Simulation summary

crystal & space group & system & method & result \\
\hline
ordered W0.5Mo0.5O3 & Pm, No. 6 & 2D form, 2 layers thick & vdW-DF-C09 & cleavage energy 0.57 J/m2 \\
ordered Ge0.25Si0.75 & P-4m2, No. 115 & - & r2SCAN & cell parameter a 3.883 Å; cell parameter along the c axis 5.490 Å; density 3.148 g/cc; mean nearest-neighbour distance 2.370 Å \\